DFT results

Within r2SCAN, CrRbO$_3$F [Cc] is found to have a unit cell volume of 425.3 Å³, a number of formula units Z of 4 and a volume per atom of 17.72 Å³.
Within r2SCAN, NiCr$_3$Ba$_2$As$_4$ [C2/m] is found to have a cell volume V of 878.4 Å³ and a number of formula units Z of 4.